Calculated properties

With PBEsol, we obtain for CdGa4Bi4O (space group R3m) a unit cell volume (hexagonal axes) of 855.1 Å³ and a number of atoms in the cell of 30.